DFT-PBEsol gives Sr2ZrTiO6 (space group Fm-3m) a unit cell volume of 516.6 Å³ and a number of formula units Z of 4.